First-principles data

zinc hexafluorostannate (ZnSnF6) (space group R-3) was studied in r2SCAN+U, where its net magnetic moment μ equals 0.00 μB per atom.
Within AM05, the (110) surface of ruthenium metal (Ru) (space group Fm-3m) (thickness t = 8.0 Å) is found to have a density of states within about 0.2 eV of the Fermi energy of 1.185 states/eV per atom.
Within r²SCAN, BaNiRh2 (space group R-3m) is found to have an average QTAIM atomic volume of Ba of 28.6 Å3, an average QTAIM atomic volume of Ni of 17.6 Å3 and an average QTAIM atomic volume of Rh of 21.7 Å3.
Within r²SCAN, the Mo 3d core level of Y5Mo2O12 (space group C2/m) (reference: molybdenum, in space group 229) is found to have a ΔBE (initial-state contribution) of 1.73 eV.
Within r²SCAN, SrSbO2Te (space group Cmcm) is found to have a net magnetic moment μ of 0.00 μB per atom.
Within r2SCAN with HSE06 band edges, a S_As center in Ti2Ir2BiAs (space group Pm) (Wyckoff position 1b at (0.12, 0.5, 0.88), most favourable chemical potential limit for the defect) (remark: further charges may be stable) is found to have a defect formation energy ΔH_D,q (q = +1, E_F = E_V) of 1.56 eV and a defect formation energy ΔH_D,q (q = 0, E_F = E_V) of 2.79 eV.
Within PBEsol+DMFT, a LiRhSe2(10-10) slab (space group P-3m1) (thickness t = 6.5 Å) is found to have a largest long-lived d-shell local moment in the paramagnetic state of 0.046 Bohr magnetons and a largest instantaneous d-electron local moment of 1.194 Bohr magnetons.
Cu3(TeO3)2Cl2 (space group C2/m) was studied in r2SCAN+rVV10, where its energy above the ground-state hull equals 21 meV per atom, its E_coh per atom equals 3.80 eV per atom, its mass density equals 4.75 g/cm^3 and its formation enthalpy with spin-orbit coupling equals -0.938 eV per atom.